First-principles data

Formula, Space group, Theory, Result
cubic Fe15Rh, Pm-3m, r2SCAN, EFG V_zz (Rh) 0.00 ×10²¹ V/m²
cubic TiSb, P213, r2SCAN, EFG V_zz (Ti) 1.37 ×10²¹ V/m²; EFG asymmetry parameter η at the Ti site 0.00; Ti quadrupolar coupling magnitude 8.20 MHz; highest nuclear quadrupole resonance frequency of titanium 1.76 MHz; EFG V_zz (Sb) -8.13 ×10²¹ V/m²; EFG asymmetry parameter η at the Sb site 0.00
rhombohedral Li3CeS3, R-3, r2SCAN, EFG V_zz (Li) -0.039 ×10²¹ V/m²; EFG asymmetry parameter η at the Li site 0.42; Li quadrupolar coupling magnitude 0.038 MHz; highest nuclear quadrupole resonance frequency of lithium 0.019 MHz; EFG V_zz (S) 1.48 ×10²¹ V/m²; EFG asymmetry parameter η at the S site 0.43
Sr2IrPdGa4, Amm2, r2SCAN, EFG V_zz (Pd) 6.94 ×10²¹ V/m²; EFG asymmetry parameter η at the Pd site 0.24; Pd quadrupolar coupling magnitude 111 MHz; highest nuclear quadrupole resonance frequency of palladium 32.9 MHz
tetragonal Ba2SnVO6, I4/mmm, r2SCAN+U, EFG V_zz (V) 3.28 ×10²¹ V/m²; EFG asymmetry parameter η at the V site 0.00; V quadrupolar coupling magnitude 4.12 MHz; highest nuclear quadrupole resonance frequency of vanadium 0.882 MHz
triclinic C16H12BrNO3, P-1, r2SCAN+rVV10, EFG V_zz (N) -6.05 ×10²¹ V/m²; EFG asymmetry parameter η at the N site 0.30; N quadrupolar coupling magnitude 2.99 MHz; highest nuclear quadrupole resonance frequency of nitrogen 2.47 MHz; EFG V_zz (Br) 73.1 ×10²¹ V/m²; EFG asymmetry parameter η at the Br site 0.12
monoclinic CuIn2Se4, C2/m, r2SCAN+rVV10, EFG V_zz (Cu) -2.87 ×10²¹ V/m²; EFG asymmetry parameter η at the Cu site 0.14; Cu quadrupolar coupling magnitude 15.3 MHz; highest nuclear quadrupole resonance frequency of copper 7.67 MHz; EFG V_zz (In) -10.1 ×10²¹ V/m²; EFG asymmetry parameter η at the In site 0.18
LaAu3Ga3, Pmmn, r2SCAN, EFG V_zz (La) -5.45 ×10²¹ V/m²; EFG asymmetry parameter η at the La site 0.18; La quadrupolar coupling magnitude 27.2 MHz; highest nuclear quadrupole resonance frequency of lanthanum 5.80 MHz